formula  space group  theory  result
TlAuH2Cl8  P-1  r²SCAN+rVV10  electron effective mass for density of states calculations 6.9 m0; conduction band effective density of states Nc at 300 K 4.6e+20 cm^-3; energy separation to the next conduction band 0.74 eV; hole effective mass 3.9 m0; m*_DOS,h 4.1 m0; hole effective density of states (Nv) at 300 K 2.1e+20 cm^-3
SrCuHgF6  C2  r2SCAN  electron effective mass for density of states calculations 7.8 m0; conduction band effective density of states Nc at 300 K 5.5e+20 cm^-3; energy separation to the next conduction band of the same spin 0.00 eV; exchange splitting between the conduction band minima of the two spin channels 0.40 eV; m*_DOS,h 20 m0; hole effective density of states (Nv) at 300 K 2.2e+21 cm^-3
BiCdFeO4  Cmcm  r²SCAN+U  electron effective mass for density of states calculations 2.7 m0; conduction band effective density of states Nc at 300 K 1.1e+20 cm^-3; energy separation to the next conduction band of the same spin 0.15 eV; hole effective mass 1.4 m0; m*_DOS,h 1.7 m0; hole effective density of states (Nv) at 300 K 5.6e+19 cm^-3
NaBa3Y3Si6O20  Ama2  r2SCAN  electron effective mass for density of states calculations 0.52 m0; conduction band effective density of states Nc at 300 K 9.4e+18 cm^-3; energy separation to the next conduction band 0.35 eV; hole effective mass 17 m0; m*_DOS,h 10 m0; hole effective density of states (Nv) at 300 K 8.4e+20 cm^-3
Pb2TiO4  Pnma  r2SCAN  electron effective mass for density of states calculations 1.5 m0; conduction band effective density of states Nc at 300 K 4.4e+19 cm^-3; energy separation to the next conduction band 0.00 eV; hole effective mass 1.7 m0; m*_DOS,h 2.8 m0; hole effective density of states (Nv) at 300 K 1.2e+20 cm^-3
Rb3Cd2Br3Cl4  Immm  r²SCAN+rVV10  electron effective mass for density of states calculations 0.54 m0; conduction band effective density of states Nc at 300 K 1e+19 cm^-3; energy separation to the next conduction band 1.33 eV; hole effective mass 2.0 m0; m*_DOS,h 7.3 m0; hole effective density of states (Nv) at 300 K 4.9e+20 cm^-3
alpha-(UO2)2(C2O4)(OH)2·2H2O  -  r²SCAN+rVV10  electron effective mass for density of states calculations 35 m0; conduction band effective density of states Nc at 300 K 5.3e+21 cm^-3; energy separation to the next conduction band 0.00 eV; hole effective mass 3.8 m0; m*_DOS,h 5.1 m0; hole effective density of states (Nv) at 300 K 2.9e+20 cm^-3
Na3BaAs2  Immm  r²SCAN+rVV10  electron effective mass for density of states calculations 1.0 m0; conduction band effective density of states Nc at 300 K 2.5e+19 cm^-3; energy separation to the next conduction band 0.40 eV; hole effective mass 0.84 m0; m*_DOS,h 2.0 m0; hole effective density of states (Nv) at 300 K 7.3e+19 cm^-3
Zn2(HPO3)2·5H2O  P-1  r2SCAN  electron effective mass for density of states calculations 1.1 m0; conduction band effective density of states Nc at 300 K 3e+19 cm^-3; energy separation to the next conduction band 0.65 eV; hole effective mass 15 m0; m*_DOS,h 9.5 m0; hole effective density of states (Nv) at 300 K 7.3e+20 cm^-3
LiTlRuBr6  P312  r²SCAN+rVV10  electron effective mass for density of states calculations 13 m0; conduction band effective density of states Nc at 300 K 1.2e+21 cm^-3; energy separation to the next conduction band of the same spin 0.00 eV; hole effective mass 8.5 m0; m*_DOS,h 7.2 m0; hole effective density of states (Nv) at 300 K 4.8e+20 cm^-3
Cs2BiInBr6  P2_1/c  r²SCAN+rVV10  electron effective mass for density of states calculations 0.50 m0; conduction band effective density of states Nc at 300 K 8.8e+18 cm^-3; energy separation to the next conduction band 0.02 eV; hole effective mass 0.18 m0; m*_DOS,h 0.17 m0; hole effective density of states (Nv) at 300 K 1.7e+18 cm^-3
Li4FePo3O12  P2  r2SCAN  electron effective mass for density of states calculations 9.6 m0; conduction band effective density of states Nc at 300 K 7.4e+20 cm^-3; energy separation to the next conduction band of the same spin 0.71 eV; hole effective mass 7.2 m0; m*_DOS,h 9.0 m0; hole effective density of states (Nv) at 300 K 6.8e+20 cm^-3
K3NbO(AsO4)2  Pnma  r2SCAN  electron effective mass for density of states calculations 8.3 m0; conduction band effective density of states Nc at 300 K 6e+20 cm^-3; energy separation to the next conduction band 0.00 eV; hole effective mass 25 m0; m*_DOS,h 17 m0; hole effective density of states (Nv) at 300 K 1.8e+21 cm^-3
SrCaZr8(PO4)12  P-1  r2SCAN  electron effective mass for density of states calculations 8.7 m0; conduction band effective density of states Nc at 300 K 6.4e+20 cm^-3; energy separation to the next conduction band 0.04 eV; hole effective mass 27 m0; m*_DOS,h 20 m0; hole effective density of states (Nv) at 300 K 2.2e+21 cm^-3
C15H13Br2ClN2O3  P-1  r²SCAN+rVV10  electron effective mass for density of states calculations 5.4 m0; conduction band effective density of states Nc at 300 K 3.1e+20 cm^-3; energy separation to the next conduction band 0.18 eV; hole effective mass 4.7 m0; m*_DOS,h 4.4 m0; hole effective density of states (Nv) at 300 K 2.3e+20 cm^-3
Na2ScTiS4  P2/m  r2SCAN  electron effective mass for density of states calculations 1.1 m0; conduction band effective density of states Nc at 300 K 2.9e+19 cm^-3; energy separation to the next conduction band of the same spin 0.29 eV; hole effective mass 2.6 m0; m*_DOS,h 4.9 m0; hole effective density of states (Nv) at 300 K 2.7e+20 cm^-3